Computed values

orthorhombic Al2AsSb (space group Pmm2) | DFT (PBEsol) | unit cell volume: 310.2 Å³ | number of atoms in the cell: 12
tetragonal Th2AsPTe2 (space group P-4m2) | SevenNet-l3i5 (machine-learned potential) | unit cell volume: 162.2 Å³ | number of formula units Z: 1 | volume per atom: 27.03 Å³
Cd2Zn3Te5 (space group R3m) | PET-OMAD-S (machine-learned potential) | volume of the unit cell (hexagonal axes): 913.5 Å³ | number of formula units Z: 3
trigonal Hf2PbH2 (space group P-3m1) | rev-vdW-DF2 | unit cell volume (5 atoms): 74.50 Å³
Sc10Sb5As3Se2 (space group Pm) | r2SCAN meta-GGA | cell volume V (Z = 1): 459.4 Å³
rhombohedral Ti5ReOs4 (space group R-3m) | r2SCAN meta-GGA | volume of the conventional unit cell (hexagonal axes, 30 atoms): 439.8 Å³
monoclinic Mn3(SeO3)4 (space group P2_1/c) | r2SCAN+U | unit cell volume: 482.2 Å³ | number of atoms in the cell: 38
cubic BiInH6 (space group Fm-3m) | DFT (PBEsol) | cell volume: 510.9 Å³ | number of formula units Z: 4